DFT results

RuAl(110) on MoSi-ended Mo5Si3(110) (W5Si3 structure) was studied in r2SCAN+rVV10, where its work of separation equals 4.58 J/m², its work of adhesion (at most twice the metal's surface energy) equals 4.58 J/m², its contact angle equals 46 degrees and its spacing equals 1.90 Å.
Electrons in MgSb₂Te₄ in R-3m was studied in r2SCAN with spin–orbit coupling (remark: The undoped crystal's own electrons and holes change the coefficient by 10 μV/K or more up to 10¹⁸ per cm³ at 600 K and up to 10¹⁹ at 900 K, and the second set's often at heavier doping and lower temperature too. Those values hang on the gap, and on giving electrons and holes the same relaxation time. r2SCAN usually makes a gap too narrow. HSE06 gives these bands a gap of 0.48 eV), where its Seebeck coefficient at 900 K (doping 1e+18 per cm³) equals -180 μV/K, its Seebeck coefficient at 900 K (doping 1e+19 per cm³) equals -338 μV/K, its Seebeck coefficient at 900 K (doping 1e+20 per cm³) equals -274 μV/K and its Seebeck coefficient at 900 K (doping 1e+21 per cm³) equals -130 μV/K.
The point defect V(Zn) in BeZnTe₂ in Pmn2₁ was studied in r2SCAN+rVV10 with HSE06 band edges (remark: further charges may be stable), where its transition level above valence band (-1/-2) equals 0.65 eV and its transition level below conduction band (-1/-2) equals 1.92 eV.
amorphous SiO₂/largely crystalline HfO₂ with a mixed oxide layer of 75% Gd and 25% Dy was studied in DFT (r2SCAN) (remark: a learned potential made the glass), where its threshold shift equals -0.475 V, its added thickness equals 2.654 Å and its energy per cation from its crystalline oxide equals -0.159 eV.
Within DFT (r2SCAN), In₃PtPd₁₂ in P4/mmm is found to have a volume of 16 Å³ per atom.
Bi₃SbS₆ in P2₁/m was studied in r2SCAN+rVV10, where its density equals 6.02 g/cm³, its energy above competing phases equals 32 meV/atom and its cohesive energy equals 3.28 eV/atom.
BaCa2MgTe4 in Cmcm was studied in r2SCAN+rVV10 shifted to the HSE06 gap, where its refractive index at long wavelengths equals 2.42, its electronic permittivity equals 5.87, its refractive index at 589 nm equals 2.61, its birefringence at long wavelengths equals 0.023, its birefringence at 589 nm equals 0.011 and its onset of direct absorption at 1 per μm equals 2.84 eV.
Within r2SCAN+rVV10, Mg₃LaAs₃ in R-3 (at 300 K) is found to have a lattice thermal conductivity of 4.2 W/(m K), an isotopically pure lattice thermal conductivity of 4.2 W/(m K), a lattice thermal conductivity in 100 nm grains of 2.4 W/(m K), a lattice thermal diffusivity of 2.8 mm²/s, an isochoric heat capacity of 1.51 MJ/(m³ K) and a heat capacity weighted anharmonic linewidth percent of frequency of 1.1.
Within r2SCAN+rVV10, C₁₅H₁₀BF₂N₃O₂ in P-1 is found to have an energy above hull of 343 meV/atom, a cohesive energy of 5.34 eV/atom and a density of 1.64 g/cm³.
Rh(001) on CdF2(111) (fluorite structure) was studied in r2SCAN+rVV10 with HSE06 band edges, where its electron barrier equals 0.77 eV.
Within DFT (r2SCAN), InCu₂Sc₂ in P4₂/mnm is found to have a nearest neighbours (Cu–Cu) of 2.50 Å, a nearest neighbours (Sc–Cu) of 2.70 Å and a nearest neighbours (Cu–In) of 2.87 Å.
InK₆Te₄Cl in P6₃mc was studied in r2SCAN+rVV10, where its isochoric specific heat at 298 K equals 0.327 J/(g K).